{"compound": "In2Te2BrI", "space_group": "Cm, monoclinic", "method": "r2SCAN+D3(BJ)", "cell volume [Å³]": 454.3, "number of formula units Z": 2}
{"compound": "HfSi (hafnium monosilicide)", "space_group": "Cmcm, orthorhombic", "method": "PET-OMat-S (machine-learned potential)", "volume of the unit cell [Å³]": 142.4, "number of atoms in the cell": 8, "volume per atom [Å³]": 17.80}
{"compound": "Ba7Sr2", "space_group": "P-31m", "method": "r2SCAN", "volume of the unit cell [Å³]": 594.5, "number of formula units Z": 1}
{"compound": "Li4SO", "space_group": "P4/mmm, tetragonal", "method": "MS2", "cell volume V [Å³]": 69.69, "number of formula units Z": 1, "volume per atom [Å³]": 11.62}
{"compound": "VOF3 (vanadyl trifluoride)", "space_group": "Cm, monoclinic", "method": "r2SCAN+rVV10", "conventional cell volume (40 atoms) [Å³]": 484.4}
{"compound": "K2MgGeO4", "space_group": "I-4", "method": "PBEsol", "conventional cell volume (Z = 2) [Å³]": 246.7, "volume per atom [Å³]": 15.42}
{"compound": "TlLaSe2", "space_group": "R-3m, rhombohedral", "method": "r2SCAN+rVV10", "unit cell volume (hexagonal axes, Z = 3) [Å³]": 380.3}
{"compound": "Co", "space_group": "Fm-3m", "method": "LDA", "conventional cell volume (4 atoms) [Å³]": 40.40}